Computed values

formula; symmetry; theory; remark; result
FrCsAu6Se4; C2/m; DFT (PBEsol); -; "conventional cell volume (24 atoms) 719.7 Å³; volume per atom 29.99 Å³"
Tc4MnFeGe2; P4/mmm; r2SCAN meta-GGA; -; "conventional cell volume 107.7 Å³; number of atoms in the cell 8"
Pb2S3; R-3m; r2SCAN+rVV10+SOC; -; "conventional cell volume (hexagonal axes, Z = 3) 364.1 Å³; volume per atom 24.27 Å³"
Ta2CSn; R-3m; MACE-MPA-0 (machine-learned potential); -; "conventional cell volume (hexagonal axes) 195.1 Å³; number of formula units Z 3"
TiMo3S2Se6; P3m1; GFN1-xTB (tight binding); doubtful: it relaxed to a cell whose proportions differ from the given one's by over 8%; "conventional cell volume 233.2 Å³; number of formula units Z 1; volume per atom 19.44 Å³"
Zr3C2; C2/m; r2SCAN meta-GGA; -; "conventional cell volume 315.0 Å³; number of atoms in the cell 20; volume per atom 15.75 Å³"
Mn2Pd6Ag; C2/m; r2SCAN meta-GGA; -; "conventional cell volume 272.9 Å³; number of atoms in the cell 18"
LiNbO3; Ama2; r2SCAN meta-GGA; -; "conventional cell volume 497.4 Å³; number of formula units Z 4; volume per atom 24.87 Å³"